Calculated properties

Formula; Symmetry; Functional; Specific heat at constant volume at 298 K [J/g·K]
monoclinic TlV₃O₈; P2₁/m; DFT (r2SCAN); 0.452
monoclinic Na₃FeF₆; -; r2SCAN+U; 0.907
orthorhombic Cs₂CuNbSe₄; Fddd; r2SCAN+rVV10; 0.258
monoclinic ZrSi₂O₆; C2/c; DFT (r2SCAN); 0.591
monoclinic LaAgSe₂; P2₁/c; r2SCAN+rVV10; 0.239
Bi2MgF12; P-1; r2SCAN+rVV10; 0.464
tetragonal MgF₂; I4₁/amd; DFT (r2SCAN); 0.965
orthorhombic FeAlO₃; -; r2SCAN+U; 0.665
monoclinic BaPd₂S₄; P2₁/m; DFT (r2SCAN); 0.330
tetragonal MnZr(AsO₄)₂; I-4m2; r2SCAN+U; 0.515
monoclinic Rb₂CaCd₂O₄; C2/m; DFT (r2SCAN); 0.399
trigonal CaBi₂O₆; P-31m; DFT (r2SCAN); 0.321
LaZr2F11; Ibam; DFT (r2SCAN); 0.560
C-type Dy₂O₃; -; DFT (r2SCAN); 0.272
cubic Na₈TiAs₄; Fd-3m; DFT (r2SCAN); 0.580
monoclinic CoTeO₄; P2/m; r2SCAN+U+rVV10; 0.440
trigonal Na₂UF₆; P-3; r2SCAN+U; 0.500
CaInAlS4; Cmcm; DFT (r2SCAN); 0.500
trigonal Cs₃NaCr₂O₈; P-3m1; DFT (r2SCAN); 0.420
alpha-Cu₂As₂O₇; -; DFT (r2SCAN); 0.519
orthorhombic La₂MnO₂Se₂; Cmc2₁; DFT (r2SCAN); 0.302
monoclinic LaTaN₃; Cm; DFT (r2SCAN); 0.260
calcium ferrite-type MgAl₂O₄; Pnma; DFT (r2SCAN); 0.822
orthorhombic BaMoO₃; C222₁; r2SCAN+U; 0.363
rhombohedral LiSbF₆; R-3; DFT (r2SCAN); 0.660
PbCl2-type ThS₂; Pnma; DFT (r2SCAN); 0.233
orthorhombic Ag₃NbSe₂S₂; Cmm2; r2SCAN+rVV10; 0.291
trigonal BaMg₂Sb₂; P-3m1; r2SCAN+rVV10; 0.277
rhombohedral PdO₂; R-3m; r2SCAN+rVV10; 0.377
orthorhombic Mg₂CdS₃; Fdd2; DFT (r2SCAN); 0.519
Sc2S3-type Lu₂Se₃; -; r2SCAN+rVV10; 0.205
monoclinic Np(PO₄)F; P2₁/c; DFT (r2SCAN); 0.352